When hafnium diselenide (HfSe<sub>2</sub>) (space group #164) (temperature: 600, bands: hse06, carriers: holes, doping: 19) is calculated with AMSET without the carriers' screening of phonons (r²SCAN's bands fitted to HSE06's, with spin-orbit coupling), the p-type Seebeck coefficient S (10¹⁹ cm⁻³, 600 K, AMSET) is 330 μV K⁻¹, the AMSET power factor S²σ at optimal hole doping at 600 K is 8.8 μW/(cm K²), the peak thermoelectric power factor (PF) for holes along the most favorable axis calculated with AMSET at 600 K is 10.2 μW/(cm K²), the AMSET peak σS² along the most favorable axis divided by σS² along the least favorable axis at equal p-type doping and 600 K is 1.7 and the peak p-type ZT at 600 K with an assumed lattice thermal conductivity is 0.34.